SG4 predicts that Hg2Zn3S2Te3 (R3m) has a unit-cell volume (hexagonal axes) of 802.5 Å³ and a number of atoms in the cell of 30.

SG4 predicts that A15 V3Au has a unit-cell volume of 111.4 Å³ and a number of atoms in the cell of 8.

r2SCAN+rVV10 gives CaMgS2 (R-3m, No. 166) a unit-cell volume (hexagonal axes, Z = 3) of 240.7 Å³.

HSE06 hybrid DFT gives Li4ScIn3Te8 (C2/m, No. 12) a unit-cell volume (Z = 2) of 855.5 Å³ and a volume per atom of 26.74 Å³.

r2SCAN meta-GGA gives Cu2SnSTe2 (Cmc21) a unit-cell volume of 614.5 Å³ and a number of formula units Z of 4.

DFT-LDA gives Sc2CoSiGe (C2/m, No. 12) a unit-cell volume of 310.6 Å³ and a number of formula units Z of 4.

r2SCAN+rVV10 gives C19H17NaO19Zn3 (P1, No. 1) a unit-cell volume of 574.1 Å³ and a number of formula units Z of 1.

r2SCAN+rVV10 predicts that ZrMo2Se4Te2 (P3m1, No. 156) has a unit-cell volume of 211.7 Å³, a number of formula units Z of 1 and a volume per atom of 23.53 Å³.

PET-MAD-S 1.6+D3(BJ) (machine-learned potential) predicts that GeCl4 (germanium(IV) chloride) (C2/c, No. 15) has a unit-cell volume of 586.1 Å³ and a number of formula units Z of 4.

HSE06 hybrid DFT predicts that KAgCrO4 (I-4, No. 82) has a unit-cell volume of 291.8 Å³ and a number of formula units Z of 2.

SOGGA gives W11Ru (Immm, No. 71) a unit-cell volume of 371.1 Å³ and a number of formula units Z of 2.

DFT (PBEsol) gives L12 trinickel silicide a unit-cell volume (Z = 1) of 41.46 Å³.

HISS+SOC gives Sc2BiS (C2/m, No. 12) a unit-cell volume of 172.9 Å³ and a number of formula units Z of 2.

PET-OMat-S (machine-learned potential) predicts that MoFeB (Fmmm, No. 69) has a unit-cell volume (24 atoms) of 259.7 Å³.

MACE-MPA-0 (machine-learned potential) predicts that A15 niobium stannide has a unit-cell volume (Z = 2) of 152.1 Å³.

r2SCAN+rVV10 predicts that U8TiSb8Te7 (I4mm, No. 107) has a unit-cell volume of 1386 Å³ and a number of atoms in the cell of 48.